{"formula": "P63/mcm Sc5Si3(0001) on Fm-3m NiSi2(111)", "xc": "r²SCAN+rVV10", "work of separation [J/m²]": 2.70, "shortest distance across [Å]": 2.53, "contact potential [eV]": -2.09}
{"formula": "Fe3O4", "sg": "Fd-3m", "case": "Zr substituting for Fe (4-fold site), 16.7% Zr", "xc": "optB86b-vdW", "remark": "doubtful: the cells may be in different spin or electronic states, so their differences needn't come from the stated change", "density of states within about 0.4 eV of the Fermi level [states/eV per atom]": 0.676, "spin polarisation near the Fermi level [%]": -64.49, "net spin moment of the cell [μB]": 22.05, "largest spin moment on one atom [μB]": 3.794}
{"formula": "V3SBr4Cl3", "sg": "Cm", "xc": "r²SCAN+U+rVV10", "electron effective mass [m_e]": 14.00}
{"formula": "Cd5Te4Se", "sg": "P3m1", "xc": "r²SCAN+rVV10", "bulk over shear modulus": 3.35, "longitudinal sound speed [km/s]": 3.28, "transverse sound speed [km/s]": 1.51, "mean sound speed [km/s]": 1.71, "Debye temperature [K]": 158, "minimum lattice thermal conductivity [W/(m K)]": 0.34}